Computed values

formula  space group  theory  average atomic basin volume of barium from Bader analysis [Å³]  average atomic basin volume of nickel from Bader analysis [Å³]  average atomic basin volume of rhenium from Bader analysis [Å³]  average atomic basin volume of oxygen from Bader analysis [Å³]
cubic ReNiBa2O6  Fm-3m, cubic  r2SCAN+U  20.7  8.8  9.2  11.9